We ran r²SCAN on BeB2O3F2 [R3] and found that its net magnetic moment is 0.00 μB per formula unit. When CuZn2GaS4 [I-4] is calculated with r²SCAN, the net magnetic moment is 0.00 μB per formula unit. When Sr2I3Br [P21] is calculated with r²SCAN+rVV10, the net magnetic moment is 0.00 μB per formula unit. We ran r²SCAN on ScWN3 [Pna21] and found that its net magnetic moment is 0.00 μB per formula unit. When SnVSe4 [P2/m] is calculated with rev-vdW-DF2 (remark: another spin order may be lower), the net magnetic moment is 0.63 μB per formula unit. When Ni2Ag4Ti2B [I4/mmm] is calculated with PBEsol+SOC (remark: another spin order may be lower), the net magnetic moment is 3.50 μB per formula unit. We ran r²SCAN+rVV10 on Ga4LiNa3Te8 [P-4] and found that its net magnetic moment is 0.00 μB per formula unit. We ran r²SCAN on Fe7Ga3 [C2/m] and found that its net magnetic moment is 17.72 μB per formula unit. We ran r²SCAN on VAlMgO4 [Imma] (remark: the magnetic order is undecided) and found that its net magnetic moment is 0.00 μB per formula unit. We ran r²SCAN on Ru3Cu [Pm-3m] (remark: another spin order may be lower) and found that its net magnetic moment is 3.08 μB per formula unit. We ran LDA on AlNi2Pd [P4/mmm] and found that its net magnetic moment is 0.45 μB per formula unit. We ran r²SCAN on TaThBa2O6 [I4/m] and found that its net magnetic moment is 0.00 μB per formula unit.